Simulation summary

Q: What does r2SCAN+U give for Li2Fe3SbO8 [P63mc]?
A: The average atomic basin volume of lithium from Bader analysis is 3.0 Å³, the average atomic basin volume of iron from Bader analysis is 7.6 Å³, the average atomic basin volume of antimony from Bader analysis is 9.3 Å³ and the average atomic basin volume of oxygen from Bader analysis is 13.6 Å³.

Task: estimate the DFT-r2SCAN result for Li3DySb2 [P-3m1].
Answer: average atomic basin volume of lithium from Bader analysis 3.8 Å³, average atomic basin volume of dysprosium from Bader analysis 18.8 Å³ and average atomic basin volume of antimony from Bader analysis 48.5 Å³

Q: What does DFT-r2SCAN give for Zr4InAlN2 [P-6m2]?
A: The average atomic basin volume of zirconium from Bader analysis is 14.8 Å³, the average atomic basin volume of indium from Bader analysis is 27.1 Å³, the average atomic basin volume of aluminum from Bader analysis is 24.2 Å³ and the average atomic basin volume of nitrogen from Bader analysis is 12.5 Å³.

Task: estimate the DFT-r2SCAN result for VFe2Pd8 [C2/m].
Answer: average atomic basin volume of vanadium from Bader analysis 10.2 Å³, average atomic basin volume of iron from Bader analysis 10.7 Å³ and average atomic basin volume of palladium from Bader analysis 15.9 Å³